Calculated properties

formula; space group; theory; magnetic moment per formula unit [μB]
Zn2CoMn9N12; P3m1; r²SCAN; 7.61
CuAl2Sn2P5; P1; r2SCAN+rVV10; 0.00